DFT results

Ru(0001) on CaF2(110) (fluorite structure) was studied in r2SCAN+rVV10, where its spacing equals 2.32 Å.

Pt(001) deposited on Ni₂Si(210) (Co2Si structure) was studied in r2SCAN+rVV10, where its spacing equals 1.24 Å.

Li(110) deposited on ZnO(101̄0) (wurtzite structure) was studied in r2SCAN+rVV10, where its spacing equals 1.61 Å.

RuAl(110) deposited on K-terminated KMgF₃(001) (cubic perovskite structure) was studied in r2SCAN+rVV10 (remark: the interface didn't stay intact), where its spacing equals 2.60 Å.

Within r2SCAN+rVV10, CuZn(110) on SrMoO4(001) (scheelite structure) is found to have a spacing of 2.20 Å.

Within r2SCAN+rVV10, Tl(0001) deposited on AlF₃(011̄2) (rhombohedral trifluoride structure) is found to have a spacing of 2.44 Å.

Cu₃Au(111) deposited on C(110) (diamond structure) was studied in r2SCAN+rVV10, where its spacing equals 1.90 Å.

Within r2SCAN+rVV10, NiAl(110) deposited on LiTaO₃(101̄0) (lithium niobate structure) is found to have a spacing of 1.87 Å.

Within r2SCAN+rVV10, Ni(001) deposited on Ta₂O₅(100) (B-type pentoxide structure) is found to have a spacing of 1.66 Å.

Ir(111) deposited on ThO₂(111) (fluorite structure) was studied in r2SCAN+rVV10, where its spacing equals 2.23 Å.

Within r2SCAN+rVV10, Re(0001) deposited on Pb-terminated PbTiO₃(100) (tetragonal perovskite structure) is found to have a spacing of 2.43 Å.

Al(111) deposited on HfC(110) (rock salt structure) was studied in r2SCAN+rVV10, where its spacing equals 1.96 Å.

Within r2SCAN+rVV10, Pt(001) deposited on Si₃N₄(101̄0) (β-silicon nitride structure) is found to have a spacing of 1.91 Å.

Within r2SCAN+rVV10, Sn(100) deposited on MgO(110) (rock salt structure) is found to have a spacing of 2.47 Å.

Cr(110) deposited on YAlO₃(100) (orthorhombic perovskite structure) was studied in r2SCAN+rVV10, where its spacing equals 1.62 Å.

Within r2SCAN+rVV10, Cd(0001) deposited on SrO-terminated SrTiO₃(001) (cubic perovskite structure) is found to have a spacing of 2.90 Å.

Rh(001) deposited on Sr-terminated SrHfO₃(010) (orthorhombic perovskite structure) was studied in r2SCAN+rVV10, where its spacing equals 2.26 Å.

CuAu(101) deposited on Zr-terminated SrZrO₃(010) (orthorhombic perovskite structure) was studied in r2SCAN+rVV10, where its spacing equals 2.18 Å.

Within r2SCAN+rVV10, Cu(001) deposited on SnO₂(101) (rutile structure) is found to have a spacing of 1.65 Å.

Within r2SCAN+rVV10, La(111) deposited on PtSi(011) (MnP structure) is found to have a spacing of 1.90 Å.

La(111) deposited on ZnWO₄(010) (wolframite structure) was studied in r2SCAN+rVV10, where its spacing equals 0.69 Å.

Within r2SCAN+rVV10, Sn(100) deposited on ZrO₂(111) (baddeleyite structure) is found to have a spacing of 2.28 Å.

Ni(001) on Al-ended LiAlO2(101) (γ-LiAlO2 structure) was studied in r2SCAN+rVV10, where its spacing equals 1.49 Å.

Pd(001) on ReO3(110) (rhenium trioxide structure) was studied in r2SCAN+rVV10, where its spacing equals 1.58 Å.